Formula	Symmetry	System	Functional	Calculated min. direct gap [eV]
In₆PSb₅	C222, No. 21	under an applied pressure of 0.5 GPa	r2SCANh	0.579